First-principles data

Calculations on FeCoAs [No. 189] (compare: mixture) with LDA against the same mixture relaxed again yield a formation energy with respect to competing phases (LDA) of -48 meV per atom.